## gamma-In2Se3 (P61)
r2SCAN+rVV10 results
crystallographic density Dx: 5.36 g/cm³
signed distance to the hull of all other phases (positive above): -20 meV atom⁻¹
cohesion energy: 3.35 eV atom⁻¹
observed: In2Se3 (orthorhombic): density = 5.67 g/cm³; In2Se3 (phase not stated): cohesive energy = 3.05 eV per atom (heats of formation)

## HgBaKS2F (Pmmn)
r2SCAN+rVV10 results
crystallographic density Dx: 5.22 g/cm³
signed distance to the hull of all other phases (positive above): 55 meV atom⁻¹
cohesion energy: 3.71 eV atom⁻¹

## TiAl2O4 (Fd-3m)
r2SCAN+U results
crystallographic density Dx: 3.87 g/cm³
signed distance to the hull of all other phases (positive above): 144 meV atom⁻¹

## Cu7Mn (Fm-3m)
DFT-r2SCAN results
crystallographic density Dx: 8.72 g/cm³
signed distance to the hull of all other phases (positive above): 37 meV atom⁻¹
cohesion energy: 3.80 eV atom⁻¹
N(EF): 0.33 per eV per atom